Simulation summary

Crystal & Symmetry & Functional & κ$_{lat}$ along the lowest-conductivity axis (T = 300 K, BTE, r²SCAN) [W m-1 K-1] & Ratio of coherence conductivity κ$_c$ to total lattice thermal conductivity κ$_L$ at 300 K (BTE with the r2SCAN functional) [%] & Average relative linewidth ⟨Γ/ω⟩ at 300 K from the r2SCAN phonon Boltzmann equation [%] & κ$_L$ anisotropy (max/min) at 300 K from the r²SCAN phonon BTE & r2SCAN BTE mean free path Λ$_{50}$ at 50% thermal conductivity accumulation at 300 K [nm] & Isotopically pure average lattice thermal conductivity at 300 K (r2SCAN, BTE) [W m-1 K-1] \\
\hline
tetragonal CuAlGeTe$_4$ & I$\bar{4}$, #82 & r2SCAN+rVV10 & 4.87 & 1 & 1.4 & 1.15 & 78.5 & 5.50 \\